Calculated properties

1. Cs2SeS2 [#36]: vdW-DF-cx cell volume V 664.9 Å³, number of atoms in the cell 20
2. ordered HfS1.75Se0.25 [#160]: PET-OMAD-S (machine-learned potential) cell volume V (hexagonal axes) 805.7 Å³, number of atoms in the cell 36
3. Ba4Ge3O10 [I4/mmm]: r2SCAN meta-GGA cell volume V 447.7 Å³, number of atoms in the cell 34
4. NaCl-type LaO: r2SCAN+rVV10 cell volume V (Z = 4) 135.0 Å³